Formula & Space group & Functional & Remark & Largest atomic moment [μB] & Magnetisation [T] & Size of the spin polarisation at Fermi level [%] & Lead of parallel spins over the best other order [meV per magnetic atom] \\
\hline
FeCoAl3 & P2/m & r²SCAN & the magnetic order is undecided & 1.80 & 0.40 & 14 & 0.0 \\